crystal & space group & case & method & result \\
\hline
ZrFe5 & F-43m & - & HSE06 & average DOS within approximately ±0.4 eV of the Fermi level 0.254 states/eV per atom; spin polarization near the Fermi level 13.05 %; maximum phonon frequency at Γ (simulation cell) 377.1 cm^-1; highest spin magnetic moment among all atomic sites 3.190 μB \\
ordered Hf$_{0.5}$Ti$_{1.5}$TaN$_3$ & P$\bar{6}$m2 & - & HSE06 & average DOS within approximately ±0.4 eV of the Fermi level 0.279 states/eV per atom \\
Ti2Pt3Zn & C2/m & - & PBEsol & average DOS within approximately ±0.4 eV of the Fermi level 0.677 states/eV per atom; spin polarization near the Fermi level -0.77 %; polycrystalline shear modulus in the Voigt-Reuss-Hill approximation 85.97 GPa; modulus of elasticity (Hill average) 227.5 GPa; highest spin magnetic moment among all atomic sites 0.380 μB; ν (Hill average) 0.323 \\
YPtPdIn & F$\bar{4}$3m & Cu substituting for Pt, 1 in 8 & PBEsol & average DOS within approximately ±0.4 eV of the Fermi level 0.483 states/eV per atom \\
TiV$_5$ & P2/m & - & LDA & average DOS within approximately ±0.4 eV of the Fermi level 1.671 states/eV per atom \\
In$_2$CuGa$_3$O$_6$ & C2/m & -1.5% biaxial strain in the (001) plane & r2SCAN+SOC & average DOS within approximately ±0.4 eV of the Fermi level 0.207 states/eV per atom \\
MgNiZn11 & P-1 & Ga substituting for Zn (next to 10 Zn), 1 in 22 & PBEsol & average DOS within approximately ±0.4 eV of the Fermi level 0.304 states/eV per atom \\
Zr$_2$Ti$_5$C$_3$N$_4$ & R3m & +2.4% biaxial strain in the (0001) plane & r2SCAN & average DOS within approximately ±0.4 eV of the Fermi level 0.320 states/eV per atom; E$_{strained}$ − E$_{unstrained}$ 19.58 meV atom⁻¹; mean in-plane stress (negative in compression) 12.17 GPa \\
HfMn2Zn3 & P4/mmm & - & HSE06 & average DOS within approximately ±0.4 eV of the Fermi level 0.391 states/eV per atom; highest spin magnetic moment among all atomic sites 4.420 μB \\
Sc$_6$SbAs$_3$Se$_2$ & C2 & - & r2SCAN+SOC & average DOS within approximately ±0.4 eV of the Fermi level 0.359 states/eV per atom \\
2H-TaS$_2$ & - & - & HSE06+D3(BJ) & average DOS within approximately ±0.4 eV of the Fermi level 0.516 states/eV per atom; E − E(Fmm2) -3.60 meV atom⁻¹ \\
Y$_2$ZnAl & Amm2 & neutral Zn on the Al site, 24-atom cell & r2SCAN & average DOS within approximately ±0.4 eV of the Fermi level 0.912 states/eV per atom \\
BaSrAg$_2$BiSb & Imm2 & - & LDA & average DOS within approximately ±0.4 eV of the Fermi level 0.102 states/eV per atom \\
MgIn$_2$CuAl$_3$Ge$_2$ & Amm2 & - & r2SCAN & average DOS within approximately ±0.4 eV of the Fermi level 0.329 states/eV per atom; mixing energy relative to Mg$_3$CuAl$_3$Ge$_2$ and In$_3$CuAl$_3$Ge$_2$ in the P$\bar{6}$2m structure 15.58 meV atom⁻¹ \\
ordered Sr$_{0.25}$Ca$_{0.75}$Ag$_2$ & Cm & - & LDA & average DOS within approximately ±0.4 eV of the Fermi level 0.380 states/eV per atom; mixing energy relative to CaAg$_2$ and SrAg$_2$ in the Imma structure 5.512 meV atom⁻¹ \\
In3Al2GaN5As & Cm & -1.5% uniaxial strain along [010] & LAK & average DOS within approximately ±0.4 eV of the Fermi level 0.075 states/eV per atom \\